Computed values

TaPd5 (Cmmm), +2.4% biaxial strain in the (010) plane
functional: HSE12s+SOC
calculated band gap: 0.00 eV

BiS4Sb3Se2 (Cm)
functional: evGW0@r2SCAN
calculated band gap: 0.74 eV

phosphorus oxybromide (POBr3) (Pnma)
functional: G0W0 with spin-orbit coupling
calculated band gap: 6.23 eV

LuO4Pa (R-3m)
functional: DFT-HSE06
calculated band gap: 4.83 eV

Fr2I3K (P-3m1)
functional: DFT-HSE06
calculated band gap: 4.59 eV

GeIrMo (Imma)
functional: HISS
calculated band gap: 0.00 eV

OPSmZn (R-3m)
functional: DFT-r2SCAN
remark: 4f levels left out
calculated band gap: 1.50 eV

Mn3O8Ta2 (I4_1/a), lattice parameters and atomic positions from r2SCAN+U
functional: HLE17
calculated band gap: 2.62 eV

strontium thiogallate (SrGa2S4) (I422)
functional: DFT-HSE06
calculated band gap: 3.87 eV
observed: SrGa2S4 (orthorhombic, Fddd): band gap = 4.4 eV

AuCa2LiN2 (P4_2/mnm)
functional: DFT-HSE06
calculated band gap: 1.75 eV

Zn3FeS4 (I-42m)
functional: DFT-HSE06
remark: doubtful
calculated band gap: 2.45 eV

La2SbTe2 (Ibam)
functional: DFT-HSE06
calculated band gap: 0.00 eV

Br5Cs2ITc (I4mm)
functional: DFT-HSE06
calculated band gap: 2.37 eV

Be4H2O9Si2 (Cmc2_1)
functional: DFT-HSE06
calculated band gap: 7.74 eV

CMgSn3 (Pm-3m)
functional: DFT-PBEsol
calculated band gap: 0.00 eV

Br6Cl2Mn3Na2 (R-3m)
functional: DFT-HSE06
calculated band gap: 4.47 eV